r²SCAN gives TiRuPtCu (space group Pmmm) a permittivity at 633 nm (ε1) of 14 and a permittivity at 633 nm (ε2) of 45. r²SCAN predicts that Pd3Bi (space group P6_3/mmc) has a permittivity at 633 nm (ε1) of -7.5 and a permittivity at 633 nm (ε2) of 24. r²SCAN gives Sc2Mg2Ag2AuTl (space group P-4m2) a permittivity at 633 nm (ε1) of -3.6 and a permittivity at 633 nm (ε2) of 10. r²SCAN predicts that LaMg2GaSn (space group I4mm) has a permittivity at 633 nm (ε1) of -0.08 and a permittivity at 633 nm (ε2) of 19. r²SCAN gives Hf2RuSi2 (space group Immm) a permittivity at 633 nm (ε1) of -1.9 and a permittivity at 633 nm (ε2) of 19. r²SCAN gives Ti7Ga2 (space group P-3m1) a permittivity at 633 nm (ε1) of 5.4 and a permittivity at 633 nm (ε2) of 23. r²SCAN predicts that Ti5Si3N (space group P6_3/mcm) has a permittivity at 633 nm (ε1) of 3.5 and a permittivity at 633 nm (ε2) of 21. r²SCAN predicts that Ta4CoAl (space group P4/mcc) has a permittivity at 633 nm (ε1) of 3.2 and a permittivity at 633 nm (ε2) of 26. r²SCAN predicts that CaLaAl (space group R-3m) has a permittivity at 633 nm (ε1) of -3.3 and a permittivity at 633 nm (ε2) of 26. r²SCAN+rVV10 gives NbBS (space group P-3m1) a permittivity at 633 nm (ε1) of 14 and a permittivity at 633 nm (ε2) of 9.3. r²SCAN predicts that SrIrGe (space group P-6m2) has a permittivity at 633 nm (ε1) of -3.4 and a permittivity at 633 nm (ε2) of 15. r²SCAN+U predicts that delafossite platinum cobaltate has a permittivity at 633 nm (ε1) of 5.3 and a permittivity at 633 nm (ε2) of 4.6. r²SCAN gives SrRh4Ge6 (space group I-42m) a permittivity at 633 nm (ε1) of 15 and a permittivity at 633 nm (ε2) of 20. r²SCAN predicts that TiPd3Sn (space group Cmcm) has a permittivity at 633 nm (ε1) of 5.5 and a permittivity at 633 nm (ε2) of 21. r²SCAN gives Mg5NiAg (space group P4/mmm) a permittivity at 633 nm (ε1) of -16 and a permittivity at 633 nm (ε2) of 18. r²SCAN predicts that PdPtGe2 (space group P-3m1) has a permittivity at 633 nm (ε1) of -10 and a permittivity at 633 nm (ε2) of 18. r²SCAN predicts that Y2PdPt (space group Pmc2_1) has a permittivity at 633 nm (ε1) of -1.0 and a permittivity at 633 nm (ε2) of 14. r²SCAN predicts that Ca4In5Sn2 (space group P2/m) has a permittivity at 633 nm (ε1) of -11 and a permittivity at 633 nm (ε2) of 17. r²SCAN gives Cu3SnS4 (space group P-43m) a permittivity at 633 nm (ε1) of 5.0 and a permittivity at 633 nm (ε2) of 2.6. r²SCAN predicts that CrCo2Ni (space group P4/mmm) has a permittivity at 633 nm (ε1) of -0.75 and a permittivity at 633 nm (ε2) of 48. r²SCAN gives TiPdAgAl (space group F-43m) a permittivity at 633 nm (ε1) of 1.8 and a permittivity at 633 nm (ε2) of 14. r²SCAN gives Sc3Hf4N8 (space group C2/m) a permittivity at 633 nm (ε1) of 6.0 and a permittivity at 633 nm (ε2) of 1.0. r²SCAN+rVV10 predicts that YSbTe (space group I4/mmm) has a permittivity at 633 nm (ε1) of 4.8 and a permittivity at 633 nm (ε2) of 6.2. r²SCAN predicts that Ca3CuIn3Si2 (space group P-62m) has a permittivity at 633 nm (ε1) of 6.8 and a permittivity at 633 nm (ε2) of 30.